formula	symmetry	theory	magnetization M [μB/atom]
CuOsBr6	C2/m	r2SCAN+U+rVV10	0.00
EuS2	P21/c	PBEsol	2.06